DFT results

Task: estimate the r²SCAN+rVV10 with HSE06 band edges result for F-43m InSb(100) on Aea2 Si2CN4(100).
Answer: Ev(InSb) - Ev(Si2CN4) 2.18 eV and Ec(InSb) - Ec(Si2CN4) -3.50 eV

Q: What does r²SCAN+rVV10 with HSE06 band edges give for P63/mmc Ta3AlC2(0001) on top of I-42m Cu2ZnGeSe4(101) (remark: this method failed a lab check: a barrier's change between two metals on one substrate)?
A: The Schottky barrier to the conduction band is -0.20 eV and the Schottky barrier to the valence band is 1.00 eV.